Simulation summary

PET-OMat-S (machine-learned potential) gives CuAl2Ru2 (P4/m) a unit-cell volume of 134.6 Å³, a number of atoms in the cell of 10 and a volume per atom of 13.46 Å³.